crystal  space group  functional  remark  direct optical absorption onset E<sub>onset</sub> at 1 μm⁻¹ [eV]  calculated absorption edge offset above E<sub>g</sub> [eV]  direct optical absorption onset E<sub>onset</sub> at 10 μm⁻¹ [eV]  direct-transition absorption coefficient α(589 nm) [per μm]  ideal PCE at 0.5 μm absorber thickness (direct transitions only) [%]
sodium cerium erbium sulfide (Na<sub>3</sub>CeEr<sub>2</sub>S<sub>6</sub>)  #12  r2SCAN shifted to the HSE06 gap  4f levels left out  3.11  0.15  5.55  0.00  2.7